First-principles data

rubidium chloride RbCl2 (space group I4/mmm)
functional: PBEsol
cell volume: 408.8 Å³
number of atoms in the cell: 12

barium strontium molybdenum oxide Ba2SrMoO6 (space group I4/m)
functional: r2SCAN
cell volume: 314.6 Å³
number of atoms in the cell: 20

SbSeCl (space group P2_1/m)
functional: LDA
cell volume (Z = 2): 159.0 Å³

Mn2FeSi (space group F-43m)
functional: r2SCAN
cell volume: 180.6 Å³
number of formula units Z: 4

lead tin oxide Pb3SnO (space group Pm-3m)
functional: LDA
cell volume: 120.9 Å³
number of formula units Z: 1

tetragonal diiron boride (space group I4/mcm)
functional: r2SCAN
cell volume (Z = 4): 109.8 Å³

Mg-La-In compound MgLa6In (space group P1)
functional: PET-OMat-S (machine-learned potential)
cell volume: 271.3 Å³
number of formula units Z: 1

Cu-Al compound CuAl (space group R-3m)
functional: SevenNet-0 (machine-learned potential)
cell volume (hexagonal axes, 6 atoms): 82.33 Å³

HfIr2Cu (space group I4/mmm)
functional: r2SCAN
cell volume (Z = 2): 120.7 Å³
volume per atom: 15.08 Å³

AGSe (space group P3m1)
functional: rev-vdW-DF2
cell volume: 105.4 Å³
number of formula units Z: 1

FrCsBaSrF6 (space group F-43m)
functional: MS1
cell volume (Z = 4): 973.6 Å³
volume per atom: 24.34 Å³

In2GaAsSb2 (space group C2)
functional: PET-MAD-S 1.6 (machine-learned potential)
remark: doubtful: it relaxed to a cell whose proportions differ from the given one's by over 8%
cell volume: 297.7 Å³
number of atoms in the cell: 12

olivine-type cadmium orthogermanate
functional: vdW-DF-cx
cell volume (28 atoms): 384.7 Å³

ZrRuCoAl (space group F-43m)
functional: r2SCAN
cell volume: 232.4 Å³
number of formula units Z: 4

barium strontium thallium iodide BaSrTl2I6 (space group R3)
functional: PBEsol+D3
remark: doubtful: it relaxed to a cell whose proportions differ from the given one's by over 8%
cell volume (hexagonal axes, 30 atoms): 1347 Å³
volume per atom: 44.91 Å³

SnHfO4 (space group Cmmm)
functional: MACE-MPA-0 (machine-learned potential)
cell volume (Z = 2): 152.3 Å³

Cr3Si (space group Pm-3n)
functional: LDA
cell volume (8 atoms): 87.02 Å³
volume per atom: 10.88 Å³

silicon dioxide (space group P1)
functional: PBEsol
cell volume: 206.4 Å³
number of atoms in the cell: 12

gallium titanium oxide GaTi3O6 (space group Pmma)
functional: r2SCAN+U
cell volume: 976.8 Å³
number of formula units Z: 8

calcium iridium oxide Ca3IrO6 (space group R-3)
functional: r2SCAN
cell volume (hexagonal axes, Z = 6): 828.6 Å³
volume per atom: 13.81 Å³

wurtzite InAs (space group P63mc)
functional: PBEsol
cell volume (4 atoms): 112.9 Å³

carbon (space group Fd-3m)
functional: PBEsol
cell volume (8 atoms): 44.78 Å³

indium tin sulfide In2Sn2S5 (space group Cmc2_1)
functional: r2SCAN+rVV10
cell volume: 839.2 Å³
number of atoms in the cell: 36

Mo2V2S7Se (space group Pm)
functional: PBE+D3(BJ)
cell volume: 205.8 Å³
number of formula units Z: 1